First-principles data

With PBEsol, we obtain for diamond-cubic Ge [Fd-3m] a conventional cell volume of 185.4 Å³ and a number of atoms in the cell of 8.
With PBEsol, we obtain for AuCu3-type LuPd3 a unit cell volume of 65.00 Å³ and a number of formula units Z of 1.
Calculations on Ti6CrIr5 [Cmmm] with PBEsol yield a cell volume V (24 atoms) of 344.3 Å³.
Calculations on Sb3GaSeS3Te2 [Cm] with PET-OMAD-S+D3(BJ) (machine-learned potential) (remark: doubtful: this method may have relaxed the cell to another structure than the given one) yield a cell volume of 473.3 Å³ and a number of atoms in the cell of 20.
Calculations on La6P2Se3S [C2] with r2SCAN yield a cell volume V of 666.8 Å³ and a number of formula units Z of 2.
With rVV10, we obtain for CBr4 [C2/c] a cell volume (20 atoms) of 569.9 Å³.
Calculations on GaAl3As2Sb2 [P-4m2] with PET-MAD-S 1.6 (machine-learned potential) yield a unit cell volume of 207.4 Å³ and a number of formula units Z of 1.
With r2SCAN+rVV10, we obtain for K3CeSn2Se6 [C2/m] a conventional cell volume (24 atoms) of 705.8 Å³.
With LDA, we obtain for ZnSn3O4 [P4mm] a cell volume V (Z = 1) of 129.1 Å³.
Calculations on BaRa3Pd2O6 [C2] with GAM yield a unit cell volume (24 atoms) of 473.9 Å³.
Calculations on ScAuAl [P6_3mc] with PET-OMat-S (machine-learned potential) yield a cell volume V (6 atoms) of 111.3 Å³.
Calculations on Mo3ReS4Te4 [Pm] with PBE+D3(BJ) yield a cell volume V (Z = 1) of 244.4 Å³.
Calculations on Heusler LiAg2In [Fm-3m] with PBE+D3(BJ) yield a unit cell volume (Z = 4) of 276.9 Å³.
Calculations on HfCo3B2 [R-3m] with PBE yield a unit cell volume (hexagonal axes) of 545.9 Å³, a number of formula units Z of 9 and a volume per atom of 10.11 Å³.
Calculations on Rb2AuCuTe2 [C2/m] with HSE06 yield a unit cell volume (12 atoms) of 485.7 Å³.
With PBEsol, we obtain for calcium chloride (CaCl2) [Fm-3m] a cell volume V of 291.5 Å³ and a number of formula units Z of 4.
Calculations on AcMgTl [P6_3mc] with PBE yield a volume of the unit cell (Z = 2) of 190.1 Å³.
With mBEEF, we obtain for ordered Ba0.5Sr0.5Si2 [P2/m] a unit cell volume (6 atoms) of 146.9 Å³.
Calculations on LiZn3Sc2S6 [P3m1] with r2SCAN+rVV10 yield a volume of the conventional unit cell of 223.9 Å³, a number of formula units Z of 1 and a volume per atom of 18.66 Å³.
Calculations on TiZr2S2Se4 [C2/m] with rVV10 yield a conventional cell volume of 430.5 Å³, a number of formula units Z of 2 and a volume per atom of 23.92 Å³.
Calculations on verbeekite (palladium diselenide) with HSE06 yield a volume of the conventional unit cell of 254.6 Å³, a number of atoms in the cell of 12 and a volume per atom of 21.22 Å³.
Calculations on MnNi4 [I4/mmm] with PBEsol (remark: doubtful) yield a volume of the conventional unit cell (Z = 2) of 102.8 Å³.
Calculations on CaMgBiCl [R-3m] with HSE06+D3 yield a volume of the unit cell (hexagonal axes, Z = 6) of 667.9 Å³.
Calculations on MnFe3Co3Pt [Pmm2] with BEEF-vdW yield a unit cell volume of 99.31 Å³ and a number of atoms in the cell of 8.
Calculations on lithium tantalate (LiTaO3) [Cmcm] with MACE-MPA-0 (machine-learned potential) yield a unit-cell volume of 295.6 Å³ and a number of atoms in the cell of 20.
With r2SCAN, we obtain for Ag2CuF6 [Pnnn] a unit cell volume of 512.3 Å³, a number of atoms in the cell of 36 and a volume per atom of 14.23 Å³.
With r2SCAN, we obtain for Ca2MgSbBi [Cmc2_1] a cell volume V of 612.6 Å³ and a number of atoms in the cell of 20.
Calculations on Ta3MoS6 [R3] with PET-OMAD-S (machine-learned potential) yield a volume of the unit cell (hexagonal axes) of 509.8 Å³, a number of atoms in the cell of 30 and a volume per atom of 16.99 Å³.
Calculations on LaY2Ga [P4/mmm] with rev-vdW-DF2 yield a conventional cell volume (Z = 1) of 114.5 Å³ and a volume per atom of 28.63 Å³.
Calculations on Li2SbNbO6 [Amm2] with AM05 yield a unit-cell volume (20 atoms) of 293.3 Å³.
With PBE, we obtain for TiC3O8 [C2/m] (remark: doubtful) a unit cell volume (Z = 2) of 234.5 Å³.
With HSE06+D3(BJ), we obtain for Au4Se4BrCl3 [P1] a unit cell volume (12 atoms) of 309.1 Å³.